DFT results

crystal, symmetry, system, theory, remark, result
monoclinic O2Zr, P21/c, nearest-neighbor Sc_Zr–Ti_Zr pair, HSE06, the host may rearrange around Sc_Zr–Ti_Zr(+2); shallow levels aren't counted, maximum stable charge 2 e
zinc blende AsGa, F-43m, nearest-neighbor B_Ga–N_As pair, HSE06, shallow levels aren't counted, maximum stable charge 0 e
ZnTe (zinc telluride), F-43m, nearest-neighbor Cl_Te–N_Te pair, HSE06, shallow levels aren't counted, maximum stable charge 0 e
beta-N4Si3, P63/m, nearest-neighbor Mg_Si–O_N pair, HSE06, shallow levels aren't counted, maximum stable charge 1 e
bixbyite In2O3, -, nearest-neighbor V_O–V_O pair, HSE06, shallow levels aren't counted, maximum stable charge 4 e; lowest stable charge state 2 e
sinoite (N2OSi2), -, nearest-neighbor B_Si–C_N pair, HSE06, B_Si–C_N(+2) has rearranged away from the named sites; the host may rearrange around B_Si–C_N(+2); B_Si–C_N can rearrange into a lower defect; shallow levels aren't counted, maximum stable charge 2 e
CuAu-type In0.5Ga0.5As, -, "nearest-neighbor Si_Ga–H_i pair, long-range-ordered alloy", HSE06, Si_Ga–H_i(+2) can rearrange into a lower defect; shallow levels aren't counted, maximum stable charge 2 e
baddeleyite-type HfO2, -, nearest-neighbor Al_Hf–Lu_Hf pair, HSE06, the host may rearrange around Al_Hf–Lu_Hf(+1); a lower state of Al_Hf–Lu_Hf(+1) may be missing; shallow levels aren't counted, maximum stable charge 1 e
rutile O2Sn, -, nearest-neighbor V_O–V_O pair, HSE06, v_O–v_O(+4) may not be converged; shallow levels aren't counted, maximum stable charge 4 e
wurtzite GaN, P63mc, nearest-neighbor Li_Ga–V_N pair, HSE06, shallow levels aren't counted, maximum stable charge 1 e; lowest stable charge state -1 e
zinc blende Si0.5Ge0.5, -, "nearest-neighbor C_Si–P_Ge pair, long-range-ordered alloy", HSE06, C_Si–P_Ge(+1) can rearrange into a lower defect; shallow levels aren't counted, maximum stable charge 1 e
2H-WSe2, P63/mmc, Re on W's site, HSE06, the donor level of Re_W is probably too deep; shallow levels aren't counted, maximum stable charge 1 e; lowest stable charge state -1 e